formula, symmetry, system, functional, result, lab value
Cd2Ga2O5, P-3m1, at 6 GPa, rev-vdW-DF2, lowest optical phonon at the zone centre (negative if imaginary) 52.16 cm⁻¹, -
Lu2PBr2, P-3m1, -, r2SCAN+rVV10, least plasma energy over polarisations 0.58 eV; share of sunlight that a flat surface absorbs 60 %; plasmonic quality −ε1/ε2 at 1064 nm 2.63; reflectance at 1064 nm 66 %; transmittance of daylight through a film 10 nm thick 89 %; contrast of the reflectance between polarisations at 1064 nm 67 points, -
Hf2CP, P-3m1, -, SevenNet-0 (machine-learned potential), lowest optical phonon at the zone centre (negative if imaginary) 121.8 cm⁻¹, -
TmAgTe2, P63mc, -, r2SCAN+rVV10, volume 30.8 Å³ per atom, -
Ac2ZnGeO6, Fm-3m, -, r²SCAN, calculated band gap 3.47 eV, -
tantalum iridium tetratelluride, Pmn21, "2D slab, 1 layer", PET-OMat-S+D3(BJ) (machine-learned potential), cleavage energy 0.58 J/m², -
KCdP, P63/mmc, -, r²SCAN, shear modulus 22 GPa; Young's modulus 55 GPa, -
PdGe2Se4, P2/m, -, r2SCAN+rVV10, density 5.44 g/cm³; energy above competing phases 22 meV/atom; cohesive energy 3.67 eV/atom, -
CsRbS, F-43m, -, r²SCAN, density 3.27 g/cm³; energy above competing phases 23 meV/atom; cohesive energy 2.67 eV/atom, -
FeScO2(OH)2, Cc, -, r2SCAN+U, volume 8.9 Å³ per atom, -
trihafnium tetranitride, R-3m, -, r2SCAN+rVV10, density 11.79 g/cm³; cohesive energy 7.48 eV/atom, "Hf3N4 (cubic (c-Hf3N4), I-43d): density = 13.06 g/cm³"
ordered LiTa0.5Nb0.5O3, R3, -, r2SCAN+rVV10, formation energy -2.91 eV per atom, -